compound	symmetry	theory	volume of the conventional unit cell [Å³]	number of atoms in the cell
NaLi2Sb	Fm-3m	r2SCAN+D3(BJ)	305.2	16